Computed values

At the r2SCAN meta-GGA level, Ti8IrPd3 [P4/mmm] shows a states at the Fermi level of 0.57 per eV per atom. According to HSE06 hybrid DFT, rhombohedral Lu8O8H7F [R3m] has a computed smallest direct gap of 4.330 eV and a hole mass (harmonic mean over directions) of 1.105 m_e. According to HSE06 hybrid DFT, GeSi3 [Cmme] has a volume of 21.9 Å³/atom. According to r2SCAN meta-GGA, orthorhombic MgCu6Al6 [Immm] has a colour CIELAB (L*) of 84, a colour CIELAB (a*) of 0.00, a colour CIELAB (b*) of -4 and a colour CIELAB (C*) of 4. At the r²SCANh level, tetragonal LuO(NO3) [I-4] shows an electronic permittivity of 2.23, a lowest optical vibration at Γ of 20 cm⁻¹ and a highest vibration at Γ, with the longitudinal shift of 1582 cm⁻¹. At the r2SCAN meta-GGA level, orthorhombic ordered W0.5Mo0.5C [Imm2] shows a mean Bader basin volume (W) of 11.4 Å³, a mean Bader basin volume (Mo) of 11.2 Å³ and a mean Bader basin volume (C) of 9.5 Å³. At the r²SCAN+rVV10 level, MoTe2 [Pmn21] shows an elastic constant (C44) of 0.7 GPa, an elastic constant (C55) of 20.7 GPa and an elastic constant (C66) of 48.7 GPa. At the r²SCAN+rVV10 level, amorphous Ge15S50Te35 (remark: a learned potential made the glass; this method failed its lab check; its conductivities tend to be low) shows a Allen-Feldman thermal conductivity (600 K) of 0.144 W/(m K). At the r²SCAN with HSE06 band edges level, In vacancy in In7GaO12 [C2/c] (site 4a at 0 0 0) shows a transition level above valence band (-2/-3) of 1.89 eV and a transition level below conduction band (-2/-3) of 0.76 eV. At the r²SCAN+U level, tetragonal Cs2KMnF6 [I4/mmm] shows an electron density of states mass of 6.1 m_e, an effective density of conduction states at 300 K of 3.8e+20 per cm³, a distance to the next conduction band of its spin of 3.58 eV, a distance to the conduction bottom of the other spin of 2.06 eV, a hole mass of 6.6 m_e and a hole density of states mass of 11 m_e. At the r²SCAN+U level, triclinic K2HgPu3O12 [P-1] shows a mean Bader basin volume (K) of 21.9 Å³, a mean Bader basin volume (Hg) of 20.3 Å³, a mean Bader basin volume (Pu) of 13.6 Å³ and a mean Bader basin volume (O) of 16.2 Å³. At the r2SCAN meta-GGA level, SrPdSn [Pnma] shows a mean Bader basin volume (Sr) of 19.4 Å³, a mean Bader basin volume (Pd) of 26.9 Å³ and a mean Bader basin volume (Sn) of 28.1 Å³.